Calculated properties

CuPdSrGe2 (space group I-4m2, tetragonal); DFT-r2SCAN; energy above the convex hull 13 meV per atom; crystal binding energy relative to isolated atoms 4.06 eV per atom; D(EF) 0.46 per eV per atom; unenhanced Sommerfeld coefficient γ 5.35 mJ/(mol K²); ρ 6.97 g/cm³